DFT results

NdAlGe [I41md] was studied in HSE06+D3, where its conventional cell volume equals 253.3 Å³, its number of formula units Z equals 4 and its volume per atom equals 21.11 Å³.
Within r²SCAN, orthorhombic CuGeO3 [Pmma] is found to have a conventional cell volume of 121.5 Å³, a number of atoms in the cell of 10 and a volume per atom of 12.15 Å³.
Within GGA-PBEsol, calcium titanium trioxide (CaTiO3) [Amm2] is found to have a cell volume V (10 atoms) of 115.2 Å³.
Ga6AlInAs6Sb2 [Pm] was studied in GAM, where its cell volume V equals 433.7 Å³ and its number of formula units Z equals 1.
cobalt distannide (CoSn2) [I4/mcm] was studied in PET-OMat-S (machine-learned potential), where its conventional cell volume (Z = 4) equals 223.1 Å³ and its volume per atom equals 18.59 Å³.
beta-sodium disulphide was studied in HSE, where its cell volume equals 179.0 Å³ and its number of atoms in the cell equals 8.
Within HISS, Ta2HfC2Si [I4mm] is found to have a cell volume of 172.3 Å³ and a number of atoms in the cell of 12.
Within MACE-MPA-0 (machine-learned potential), NbVN2 [Pmm2] is found to have a unit cell volume (16 atoms) of 158.6 Å³ and a volume per atom of 9.912 Å³.
Within r2SCAN+D3(BJ), Sr2H4SeS3 [Cm] is found to have a volume of the unit cell (Z = 2) of 446.6 Å³.
Within r²SCAN, Be2C [Fm-3m] is found to have a unit cell volume (Z = 4) of 81.07 Å³.
Within r²SCAN, BaIn3Sn [Imm2] is found to have a unit cell volume (10 atoms) of 311.4 Å³ and a volume per atom of 31.14 Å³.
BaCa3Zn2 [P4mm] was studied in PET-OMat-S (machine-learned potential), where its volume of the conventional unit cell equals 200.9 Å³ and its number of formula units Z equals 1.
Within RPBE, scheelite-type sodium metaperiodate [I4_1/a] is found to have a cell volume V of 405.8 Å³ and a number of atoms in the cell of 24.
PtPd5P [P4/mmm] was studied in GGA-PBEsol, where its volume of the conventional unit cell equals 102.8 Å³ and its number of atoms in the cell equals 7.
Within GGA-PBEsol, Li2HCl [R-3m] is found to have a unit cell volume (hexagonal axes) of 153.9 Å³ and a number of formula units Z of 3.
Within GGA-PBE, lithium fluoride (LiF) is found to have a volume of the conventional unit cell of 66.89 Å³ and a number of formula units Z of 4.